Computed values

NaCuHgSnS4 (space group I-4) by DFT (PBEsol) → min. optical phonon freq. at Γ (imag. as negative) 41.62 cm-1
C12H12N2O5SZn (space group P-1, #2) by hybrid DFT (HSE06) → calculated band gap E_g 3.36 eV
Be1 Mg1 S4 Zn2 (space group P-42m, #111) by DFT (PBEsol) → min. optical phonon freq. at Γ (imag. as negative) 90.26 cm-1, ε_∞ (isotropic average) 5.420, orientationally averaged refractive index in the long-wavelength limit 2.328, birefringence n_∥ − n_⊥ relative to the optic axis 0.000
I-42d AgGaS2(101) on P-4m2 InGaP2(100) [zincblende (110)] by r2SCAN+rVV10 → W_sep 0.731 J m-2, d_min (film–substrate) 2.40 Å, potential step due to the interface dipole 0.195 eV
calcium aluminum silicon nitride (space group P21, #4), 600 K by DFT (r2SCAN) → κ_ph 9.9 W/m·K, isotopically pure lattice thermal conductivity 9.9 W/m·K, lattice thermal conductivity of a polycrystal with 100 nm grains 5.9 W/m·K, phonon thermal diffusivity D_ph 3.2 mm²/s, heat capacity at constant volume (C_v) 3.09 MJ/(m³ K), anharmonic phonon linewidth as a percentage of phonon frequency (weighted by heat capacity) 1.8
Fe3 Ge2 V2 (space group R3m, #160), 300 K by DFT (r2SCAN) → κ_ph 18 W/m·K, isotopically pure lattice thermal conductivity 19 W/m·K, lattice thermal conductivity of a polycrystal with 100 nm grains 11 W/m·K, phonon thermal diffusivity D_ph 6.2 mm²/s, heat capacity at constant volume (C_v) 2.98 MJ/(m³ K), anharmonic phonon linewidth as a percentage of phonon frequency (weighted by heat capacity) 0.37
NiTi (space group P21/m), +2% uniaxial strain along [100] by PET-OMAD-S (machine-learned potential) → min. optical phonon freq. at Γ (imag. as negative) 146.8 cm-1
Hf5TaVC3 (space group P3m1), at 3 GPa by DFT (PBEsol) → V/N 15.2 Å^3/atom
Sc2 Sn1 (space group Pnma, #62) by DFT (r2SCAN) → net magnetization 0.022 T, spin polarisation at the Fermi level 41 %
Bi1 O8 Pd6 (space group Fm-3m, #225) by DFT (r2SCAN) → 6s-projected electron count per Bi site in the occupied bands 1.7, centre of gravity of the occupied Bi 6s states with respect to the Fermi energy -9.36 eV, 6p-projected electron count per Bi site in the occupied bands 1.2, centre of gravity of the occupied Bi 6p states with respect to the Fermi energy -5.49 eV, 4d-projected electron count per Pd site in the occupied bands 8.5, centre of gravity of the occupied Pd 4d states with respect to the Fermi energy -2.84 eV
B4 Ta3 (space group Immm, #71), 300 K by DFT (r2SCAN) (remark: metallic, and in good metals electrons carry most of the heat; the lattice part leaves out scattering by electrons, so may be too high) → electronic thermal conductivity from the Wiedemann–Franz law at 300 K 76 W/m·K, phonon thermal conductivity along the a axis 70 W/m·K, b-direction phonon thermal conductivity k_ph 57 W/m·K, κ_L,c 45 W/m·K
Pd2 Sc1 Y1 (space group P4/mmm, #123) by DFT (r2SCAN) → interband ε_2 at 0.5 eV 16, interband ε_2 at 0.75 eV 6.0, interband ε_2 at 1 eV 8.8, interband ε_2 at 1.25 eV 14, interband ε_2 at 1.5 eV 13, interband ε_2 at 2 eV 6.6
Li1 Na1 S4 Ta2 (space group P-3m1, #164), (0001) plane strained biaxially by -1.5% by DFT (r2SCAN) → min. optical phonon freq. at Γ (imag. as negative) 46.25 cm-1
Ba4 F1 K1 O14 Ti5 (space group P4/mmm, #123) by hybrid DFT (HSE06) → calculated E_g^SOC 2.56 eV
Ba4 S1 Te3 (space group Pmmm, #47), 300 K by r2SCAN+rVV10 → a-axis κ_ph within one 100 nm crystallite 1.5 W/m·K, lattice thermal conductivity along the b axis within a single 100 nm grain 1.7 W/m·K, c-axis lattice thermal conductivity of a single 100 nm grain 1.4 W/m·K
Ir1 Te6 Ti2 (space group C2/m, #12) by r2SCAN+rVV10 → bare Drude plasma energy 2.14 eV, unscreened plasma energy (minimum over polarisation directions) 0.57 eV, lowest bulk plasmon energy 17.99 eV, α_s (opaque sample) 57 %, daylight transmittance of a 10 nm film 37 %, hyperbolic window width 0.30 eV
B1 K1 Li2 P2 (space group I4/mmm, #139) by PET-OMat-S (machine-learned potential) (remark: without LO-TO splitting) → ω_max(Γ) 1113 cm-1
SrPtO3 (space group Cmcm), electrons by HSE06 + SOC → highest power factor normalised by the relaxation time at 300 K 34 ×10¹⁰ W/(m K² s), highest power factor normalised by the relaxation time at 600 K 68 ×10¹⁰ W/(m K² s), highest power factor normalised by the relaxation time at 900 K 84 ×10¹⁰ W/(m K² s)
CsCl-type TlCl(110) with a cubic CuI(110) overlayer by r2SCAN+rVV10 → W_sep 0.261 J m-2, d_min (film–substrate) 2.27 Å, potential step due to the interface dipole 0.469 eV
TaNi3 (space group Pm-3m) by LAK → density of states within about 0.2 eV of the Fermi energy 1.855 states/eV per atom, average Fermi velocity 1.300 10⁵ m/s
Ga5 Mg1 Ni6 (space group Cmmm, #65) by DFT (r2SCAN) → Mg-site V_zz -0.05 ×10²¹ V/m², η_Q(Mg) 0.85, abs(C_Q) for Mg 0.223 MHz, highest Mg NQR frequency 0.060 MHz
Al1 S4 Ta1 (space group P2/m, #10) by r2SCAN + SOC → spin-orbit-induced spin splitting in the valence band 0.00 meV, α (VB spin splitting) 0.00 eV Å, magnitude of the conduction-band spin splitting 0.00 meV, SOC-induced spin-splitting parameter α (conduction band) 0.00 eV Å
Cu1 K2 O12 Pu3 (space group C2/m, #12) by DFT (r2SCAN) → hole effective mass along [100] 0.93 mₑ, b-axis hole effective mass 2.4 mₑ
Cl1 Cs8 Ga11 (space group R-3c, #167) by r2SCAN + SOC → spin-orbit-induced spin splitting in the valence band 0.00 meV, α (VB spin splitting) 0.00 eV Å, magnitude of the conduction-band spin splitting 0.00 meV, SOC-induced spin-splitting parameter α (conduction band) 0.00 eV Å